Calculated properties

When In3GaSb4 (I-42m) is calculated with r2SCAN+rVV10, the in-plane electron effective mass m*_ab is 0.018 m0 and the effective electron mass in the c direction is 0.019 m0.
We ran r2SCAN+rVV10 on C₁₅H₁₈O₂S (P2₁) and found that its electron effective mass along the b axis is 0.92 m0 and its electron effective mass along a is 3.9 m0.